First-principles data

- Li$_2$Nb$_2$Se$_3$S (11$\bar{2}$0) surface (P3m1), 6.9 Å thick film: PBEsol γ$_{surf}$ 1.43 J/m²
- (CO2)(SO2F2) (P42cm), (100) surface: r2SCAN+rVV10 γ$_{surf}$ 0.12 J/m²
- Y$_2$W$_2$O$_9$ (011) surface (P2$_1$/c): r2SCAN γ$_{surf}$ 0.96 J/m²
- K2MgSnTe4 (I-42m), (110) surface: r2SCAN (remark: may be polar) γ$_{surf}$ 0.61 J/m²
- Ag$_2$BiBrF$_4$ (010) surface (C2/m): r2SCAN γ$_{surf}$ 0.65 J/m²
- Cr$_3$IrN (310) surface (Pm$\bar{3}$m): r2SCAN γ$_{surf}$ 2.35 J/m²
- V$_3$Mn$_4$Al (110) surface (Im$\bar{3}$m): r2SCAN+rVV10 γ$_{surf}$ 2.42 J/m²
- CuAl$_4$ (11$\bar{2}$0) surface (R$\bar{3}$m), 11.2 Å thick film: PET-OMAD-S (machine-learned potential) γ$_{surf}$ 1.14 J/m²
- HfTa$_2$C$_2$ (01$\bar{1}$5) surface (R$\bar{3}$m): r2SCAN γ$_{surf}$ 2.30 J/m²
- BaAg2SiSe2Te2 (C2), (100) surface, 7.3 Å film: r2SCAN γ$_{surf}$ 0.23 J/m²
- SrBr$_2$ (312) surface (Pa$\bar{3}$): r2SCAN+rVV10 γ$_{surf}$ 0.36 J/m²
- Cu5Zn4Te3O18 (C2/c), (111) surface: r2SCAN (remark: may be polar) γ$_{surf}$ 1.00 J/m²